DFT results

We ran HSE06 on AgNbS2 (space group P63/mmc) and found that its calculated band gap is 0.1 eV.

When Tb2Nb3Ge4 (space group Pnma) is calculated with r²SCAN (remark: 4f levels left out), the calculated band gap is 0.0 eV.

When Na2PbBr4 (space group Cmmm) is calculated with HSEsol, the calculated band gap is 4.0 eV.

We ran HSE06 on Zn2Ga2O5 (space group Cmcm) and found that its calculated band gap is 2.9 eV.

When KPbIF2 (space group Cmcm) is calculated with HSE06, the calculated band gap is 4.2 eV.

When NaCdAs (space group F-43m) is calculated with HSE06, the calculated band gap is 0.2 eV.

When MnW3V8 (space group P-4m2) is calculated with PBEsol, the calculated band gap is 0.0 eV.

When Ba7AgGa5Se15 (space group P31c) is calculated with r2SCAN+rVV10, the calculated band gap is 2.6 eV.